Simulation summary

Task: estimate the r2SCAN result for Ti3C2 (space group C2/m).
Answer: D(E_F) 0.42 per eV per atom

Q: What does r2SCAN give for MnFe2Se4 (space group C2/m)?
A: The ⟨V_Bader⟩(Mn) is 11.7 Å³, the ⟨V_Bader⟩(Fe) is 11.5 Å³ and the ⟨V_Bader⟩(Se) is 28.7 Å³.